We ran r²SCAN+U on BeNiGe2O6 [C2/c] and found that its ΔEf is -1.97 eV atom⁻¹.